Calculated properties

Crystal, Space group, Case, Method, Remark, Result
Y2PtZn16, R3m, -, r²SCAN, -, C11 176 GPa; C12 68.8 GPa; C13 57.8 GPa; C33 182 GPa; C44 45.4 GPa; C14 -3.7 GPa
La2Au2Sb, P4/mbm, -, r²SCAN+rVV10, -, dip position in the reflection spectrum 490 nm; minimum reflectance of the dip 45 %
F-43m CdSe(110) on I-42d AgAlS2(101), -, -, r²SCAN+rVV10 with HSE06 band edges, -, valence band offset ΔE_v (positive if lower in AgAlS2) 0.41 eV; conduction band offset ΔE_c (positive if lower in AgAlS2) -1.39 eV
Ag3Ga, Pm-3m, +1.6% biaxial strain parallel to (111), rSCAN, -, N(E) within ~0.2 eV of E_F 0.307 states/eV per atom; mean carrier speed at the Fermi energy 11.69 10⁵ m/s
Ti3Ru, Fm-3m, -, HSE06, doubtful, N(E) within ~0.2 eV of E_F 0.519 states/eV per atom; spin polarisation near the Fermi level -3.77 %; largest atomic spin magnetic moment 1.375 μ_B
MnCo3, P-6m2, -, r²SCAN, -, absorptive part of the interband relative permittivity at 0.5 eV 43; absorptive part of the interband relative permittivity at 0.75 eV 37; absorptive part of the interband relative permittivity at 1 eV 39; absorptive part of the interband relative permittivity at 1.25 eV 42; absorptive part of the interband relative permittivity at 1.5 eV 35; absorptive part of the interband relative permittivity at 2 eV 24
C30H24CoN8O10, P-1, -, r²SCAN+rVV10, -, intralayer hole effective mass 12 m_e; energy separation to the next valence band of the same spin 1.08 eV
ordered GeSe0.75S0.25, Cm, -, LDA, doubtful: it includes the strain energy of another functional's geometry, formation energy per atom -0.12 eV per atom
CaC12, P6/mmm, "nanosheet, 1L", rev-vdW-DF2, -, cleavage energy E_cl 0.49 J m-2
Sr3Si2As4, C2/c, -, r²SCAN+rVV10, -, first-order pressure coefficient of the electronic gap -53.1 meV/GPa; calculated volumetric deformation potential of the energy gap 2.57 eV; calculated dE_g^dir/d ln V 2.57 eV; inverse volume compressibility 48.3 GPa
GdY2N3, P-3m1, -, r²SCAN, -, electron DOS mass m_de 0.32 m_e; effective density of states in the conduction band at room temperature 4.5e+18 cm⁻³; splitting between the lowest CB and the next like-spin CB 3.25 eV; energy separation to the opposite-spin conduction band minimum 0.28 eV; hole effective mass m_h* 0.47 m_e; valence-band density-of-states effective mass 0.69 m_e
Ba4PbO5, I4, -, r²SCAN, -, electron DOS mass m_de 1.3 m_e; effective density of states in the conduction band at room temperature 3.7e+19 cm⁻³; energy offset of the second conduction band from the first 0.37 eV; hole effective mass m_h* 2.1 m_e; valence-band density-of-states effective mass 8.3 m_e; valence-band effective DOS at room temperature 6e+20 cm⁻³